Calculated properties

DFT (PBEsol) gives orthorhombic Ca2Sn4Se5S (space group Cmmm) a mean atomic volume of 25.7 A^3/atom.
DFT (r2SCAN) gives orthorhombic Y2Co (space group Pnma) a number of electrons in occupied 4d states per Y atom of 2.2, a DOS-weighted average of E − E_F over occupied Y 4d states of -1.36 eV, a number of electrons in occupied 3d states per Co atom of 7.9 and a DOS-weighted average of E − E_F over occupied Co 3d states of -1.45 eV.
DFT (r2SCAN) gives triclinic Ag5O2(PO4)2 (space group P-1) a first-neighbor distance r(P–O) of 1.52 Å and a first-neighbor distance r(Ag–O) of 2.03 Å.
DFT (r2SCAN) predicts that CuZr2Se4 (space group Fd-3m) has an interband contribution to ε_2 at 3 eV of 5.7 and an interband contribution to ε_2 at 5 eV of 9.0.
r²SCAN+rVV10 predicts that AlF3 (01-12) [R-3c] on CuBS2 (101) [I-42d] has a W_sep of 0.503 J m⁻², a minimum interfacial distance of 2.09 Å and an interface dipole of 0.923 eV.
DFT (PBEsol) predicts that rhombohedral ZrTaC2 (space group R-3m) (superlattice with 1/1 periodicity) has a compression modulus of 289 GPa.
r²SCAN+rVV10 shifted to the HSE06 gap gives triclinic C13H16N4O4S (space group P-1) a refractive index n (λ → ∞) of 1.79, an electronic part of the relative permittivity (ε_el) of 3.20, an index of refraction at 589 nm of 1.85, a birefringence in the long-wavelength limit of 0.257, a birefringence Δn at 589 nm of 0.307 and a photon energy hν at the 1 per micron onset of direct absorption of 2.75 eV.
r²SCAN+rVV10 shifted to the HSE06 gap gives triclinic C16H23N3O6 (space group P1) a photon energy hν at the 1 per micron onset of direct absorption of 3.61 eV, a computed onset–gap separation (E_onset − E_gap) of 0.00 eV, a photon energy hν at the 10 per micron onset of direct absorption of 3.62 eV, an absorption coefficient at 589 nm from direct transitions of 0.00 per μm and an ideal solar cell efficiency for a 0.5 μm thick absorber with direct absorption only of 0.9 %.
hybrid DFT (HSE06) gives the complex formed by a vacancy on the O sublattice and a substitutional Mg impurity at the Hf site (VO–MgHf) in HfZrO4 (space group Pc) (ordered mixed crystal) (remark: shallow levels aren't counted) a most negative stable charge state of -4 e.
hybrid DFT (HSE06) gives Ag14Hg6TcSi7O28 (space group C2) a computed VBM–CBM gap of 0.00 eV.
DFT (r2SCAN) predicts that Sr2Ag4Zn3Sn (space group P-4m2) (remark: metallic, and in good metals electrons carry most of the heat) has a Pugh ratio (K/G) of 3.63, a v_l of 3.44 km s⁻¹, a transverse speed of sound of 1.54 km s⁻¹, an average acoustic velocity of 1.74 km s⁻¹, a Debye temperature θ_D of 184 K and a κ_ph,min of 0.46 W/m·K.
vdW-DF-cx gives orthorhombic Na4AuBr3 (space group Cmmm) a wavenumber of the lowest-lying optical phonon at the Brillouin zone centre (negative if imaginary) of 30.59 cm^-1.
r²SCAN+U gives a (010) slab of monoclinic CaLaCrTiO6 (space group Pc) a surface ionization potential (IP) of 5.37 eV.
DFT (r2SCAN) predicts that tetragonal CrNbN (space group P4/nmm) has a stiffness coefficient c11 of 462 GPa, a stiffness coefficient c12 of 169 GPa, a stiffness coefficient c13 of 81.7 GPa, a stiffness coefficient c33 of 458 GPa, a stiffness coefficient c44 of 126 GPa and a stiffness coefficient c66 of 246 GPa.
r²SCAN+rVV10 gives LaVO4 (010) [P2_1/c] on CaF2 (111) [Fm-3m] a W_sep of 0.54 J m⁻², a minimum interfacial distance of 2.36 Å and an interface dipole of 0.25 eV.
DFT (r2SCAN) predicts that orthorhombic EuHfS3 (space group Pnma) has a mean net atomic charge of Eu from Bader analysis of 1.58 e, a mean net atomic charge of Hf from Bader analysis of 2.22 e and a mean net atomic charge of S from Bader analysis of -1.27 e.
r²SCAN with HSE06 band edges gives a substitutional C impurity at the O site (CO) in orthorhombic Ge2ON2 (space group Cmc2_1) (remark: further charges may be stable) an ε(−/0) − E_v of 3.60 eV.
HSE06+SOC predicts that electrons as charge carriers in monoclinic Zn2AlAsO6 (space group C2/c) has a Seebeck coefficient at 600 K and a carrier concentration of 1e+18 cm⁻³ of -441 μV K⁻¹, a Seebeck coefficient at 600 K and a carrier concentration of 1e+19 cm⁻³ of -248 μV K⁻¹ and a Seebeck coefficient at 600 K and a carrier concentration of 1e+20 cm⁻³ of -89 μV K⁻¹.
DFT (r2SCAN) gives tetragonal Mg3Zr12Zn (space group P4/mmm) a superconducting gap parameter Δ of 0.26 meV, a relative variation of the superconducting energy gap Δ of 49 %, a λ_L of 100 nm, a superconducting coherence length of 120 nm, an electronic specific heat coefficient γ including electron-phonon enhancement of 49 mJ/(K² mol of formula units) and a total density of states at E_F (spin up + spin down) of 0.83 per eV per atom.
DFT (r2SCAN) gives monoclinic Sr5Rh2 (space group C2/c) a stiffness coefficient c11 of 41.8 GPa, a stiffness coefficient c12 of 16.4 GPa, a stiffness coefficient c13 of 19.0 GPa, a stiffness coefficient c22 of 41.0 GPa, a stiffness coefficient c23 of 22.0 GPa and a stiffness coefficient c33 of 49.3 GPa.
r²SCAN+U gives triclinic Nb4VO12 (space group P1) an energy above the ground-state hull of 49 meV/atom and a crystal density of 4.75 g/cm³.
r²SCAN+SOC gives TlBr2 (space group Pnna) an intrinsic Seebeck coefficient at 900 K of -846 μV K⁻¹.
r²SCAN+U predicts that LaCuNb2O7Cl (space group P4/mmm) has a Cu quadrupolar coupling constant C_Q (absolute value) of 64.7 MHz, a frequency of the uppermost Cu NQR line of 32.3 MHz, a zz component of the Nb electric-field-gradient tensor in its principal axis system of -2.47 ×10²¹ V/m², an EFG asymmetry parameter η at the Nb site of 0.00, a Nb quadrupolar coupling constant C_Q (absolute value) of 19.1 MHz and a frequency of the uppermost Nb NQR line of 3.19 MHz.
OFR2 gives tetragonal Li4Rh4PbSi3 (space group I4mm) (remark: doubtful: it includes the strain energy of another functional's geometry) an enthalpy of formation of -0.54 eV/atom.
r²SCAN+rVV10 gives rhombohedral KLiHg2I6 (space group R-3) a number of electrons in occupied 3p states per K atom of 6.0, a DOS-weighted average of E − E_VBM over occupied K 3p states of -12.62 eV, a number of electrons in occupied 5d states per Hg atom of 10, a DOS-weighted average of E − E_VBM over occupied Hg 5d states of -6.03 eV, a number of electrons in occupied 5p states per I atom of 5.5 and a DOS-weighted average of E − E_VBM over occupied I 5p states of -1.18 eV.
SevenNet-0 (machine-learned potential) gives FeS (space group P63/mmc) an enthalpy of formation of -0.28 eV/atom. In the lab, FeS (α, P-62c) shows a formation enthalpy of -100.42 kJ/mol (298 K).
HSE06 with spin-orbit coupling where it matters, over all directions gives triclinic Bi3SbO7 (space group P-1) an electron effective mass of 0.99 m_e.
r²SCAN+rVV10 predicts that Fm-3m ScSe(100) on Fdd2 TiP2S6(100) (remark: this method failed a lab check: work of separation) has a W_sep of 1.02 J m⁻².
r²SCAN+SOC predicts that orthorhombic Sc2HfCo (space group Cmcm) has a μ_orb of Hf (spins ∥ a) of -0.003 Bohr magnetons and a m_orb(Sc) for M ∥ b of -0.002 Bohr magnetons.
DFT (r2SCAN) gives Zr2Pd2Ag2InAl (space group P-4m2) a real relative permittivity (n² − k²) at 633 nm of 1.9 and a dielectric loss factor ε″ at 633 nm wavelength of 13.
r²SCAN+rVV10 predicts that orthorhombic Sc3Ni2Si3 (space group Cmcm) has a crystal density of 4.51 g/cm³, an energy relative to the most stable decomposition products of -3 meV/atom, an E_coh of 5.52 eV/atom and a density of states at the Fermi energy of 0.31 per eV per atom.
r²SCAN with HSE06 band edges predicts that a substitutional Mg impurity at the Sc site (MgSc) in trigonal YSc2N3 (space group P-3m1) (under the most favorable growth conditions for the defect) has a formation energy in the 0 charge state with the Fermi level at the valence band maximum of 1.44 eV and a formation energy in the -1 charge state with the Fermi level at the valence band maximum of 1.44 eV.